First-principles data

Compound & Space group & Method & D(E$_{F}$) [per eV per atom] \\
\hline
TiMo2Se2S4 & P3m1 & r²SCAN+rVV10 & 0.048 \\
tetragonal YMgZr$_{2}$N & P4/mmm, no. 123 & r²SCAN & 0.49 \\
La4SbAs2P & P2/m & r²SCAN+rVV10 & 0.033 \\
hexagonal V$_{5}$Ge$_{3}$B & P6$_{3}$/mcm, no. 193 & r²SCAN & 0.46 \\
cubic Gd$_{3}$ScO & Pm-3m, no. 221 & r²SCAN & 0.98 \\
Sc3Ni & Pnma & r²SCAN & 1.08 \\
TaFePd6 & P4/mmm & r²SCAN & 0.35 \\
monoclinic Sr$_{5}$Ag$_{5}$Zn$_{2}$ & C2/m, no. 12 & r²SCAN & 0.55 \\